Q: What does r²SCAN+rVV10 give for C18H20N6O10 (C2, monoclinic)?
A: The b-axis electron effective mass is 2.4 m_e and the electron effective mass at 6° from the a axis is 5.1 m_e.